Computed values

[r2SCAN+rVV10] Fr2EuAgBr6 in Fm-3m: site-projected magnetic moment of Ag = -0.12 μB, site-projected magnetic moment of Eu = 6.37 μB, site-projected magnetic moment of Br = -0.05 μB
[HSE06] baddeleyite-type HfO2, complex formed by substitutional S on the O site and substitutional N on the O site (remark: a level of N_O–S_O may be missing): metastable transition level ε(2+/1+) measured from the VBM = 1.68 eV, metastable transition level ε(2+/1+) measured down from the CBM = 4.01 eV, metastable transition level ε(1+/0) measured from the VBM = 3.74 eV, metastable transition level ε(1+/0) measured down from the CBM = 1.95 eV, metastable transition level ε(0/1-) measured from the VBM = 2.09 eV, metastable transition level ε(0/1-) measured down from the CBM = 3.60 eV
[r²SCAN] GdCoGe in Pnma: largest local spin moment inside an integration sphere = 7.12 μB, min E(other magnetic orders) − min E(altermagnetic orders) = -14 meV per magnetic atom
[r²SCAN] MgNi15Sn4 in P4/mmm: N(EF) including spin-orbit coupling = 0.59 per eV per atom
[HSE06] InUBr5 in C2/c: calculated Eg (direct) = 2.63 eV
[r2SCAN+rVV10] Ba3Sb4O in P21/c, (011) surface, ending in Sb over Sb and, on the other side, ending in Sb over Sb and Sb: average surface energy of the two slab faces = 0.57 J/m^2, mean surface stress (fxx + fyy)/2 (tension positive) = 0.4 N/m
[r2SCAN+U] α-NaCoO2, at 300 K: cubic anharmonic force as a percentage of the harmonic force at classical thermal displacements = 14, percentage of the inverse lifetime of heat-carrying phonons due to four-phonon collisions = 9, percentage contribution of tunneling to thermal conductivity = 0.00
[r2SCAN+rVV10] I4/m Nb5Se4(110) on R-3c Al2O3(01-12), fit 2: shortest interatomic distance across the interface = 2.33 angstrom, interfacial dipole = 0.147 eV